Simulation summary

DFT-r2SCAN gives Cu17SiP9 (I-4m2) a total magnetic moment per formula unit of 0.00 μB.